DFT results

PBEsol gives sodium iridium fluoride (NaIrF6) (R-3m, rhombohedral) a unit cell volume (hexagonal axes, Z = 3) of 325.8 Å³.

PBEsol predicts that α-quartz silicon dioxide has a unit cell volume (Z = 3) of 115.4 Å³.

MACE-MPA-0+D3(BJ) (machine-learned potential) gives K2PtP2 (Cmcm) (remark: doubtful: it relaxed to a cell whose proportions differ from the given one's by over 8%) a conventional cell volume (20 atoms) of 504.3 Å³.

r2SCAN gives ZnRu2O4 (Fd-3m) a unit-cell volume of 616.6 Å³ and a number of formula units Z of 8.

HISS gives molybdenum tetraboride (Immm, orthorhombic) a unit cell volume of 82.99 Å³ and a number of atoms in the cell of 10.

HSE06 gives rubidium sodium titanium sulfide (RbNa3TiS4) (R3m, rhombohedral) a cell volume (hexagonal axes, 27 atoms) of 844.8 Å³ and a volume per atom of 31.29 Å³.

r2SCAN predicts that Na2C3O7 (P-1, triclinic) has a unit cell volume of 334.6 Å³ and a number of atoms in the cell of 24.

mBEEF gives titanium niobium aluminum carbide (TiNbAlC) (P-3m1, trigonal) a unit cell volume (8 atoms) of 112.1 Å³ and a volume per atom of 14.01 Å³.

SCAN predicts that lanthanum lutetium copper oxide (LaLuCu2O4) (P-3m1, trigonal) has a cell volume V of 129.8 Å³, a number of atoms in the cell of 8 and a volume per atom of 16.22 Å³.

r2SCAN gives chromium thorium nitride (CrTh2N3) (Immm, orthorhombic) a unit-cell volume of 175.7 Å³, a number of atoms in the cell of 12 and a volume per atom of 14.64 Å³.

LDA predicts that ZrTiCo2Sb2 (P-4m2) has a unit cell volume of 102.0 Å³ and a number of formula units Z of 1.

PBEsol predicts that titanium molybdenum hydride (TiMoH) (Cm, monoclinic) has a unit cell volume of 66.32 Å³ and a number of formula units Z of 2.

r²SCAN+rVV10 gives Zn2SiO5 (Imm2, orthorhombic) a unit-cell volume of 430.1 Å³ and a number of atoms in the cell of 32.

PBEsol gives Sn2GeC (Pmm2) a unit cell volume of 84.15 Å³ and a number of atoms in the cell of 4.

r2SCAN predicts that strontium magnesium nitride (Sr2MgN2) (I4/mmm, tetragonal) has a volume of the conventional unit cell of 201.3 Å³, a number of formula units Z of 2 and a volume per atom of 20.13 Å³.

r2SCAN gives niobium ruthenium nitride (Nb2RuN) (P-6m2, hexagonal) a cell volume of 54.15 Å³ and a number of formula units Z of 1.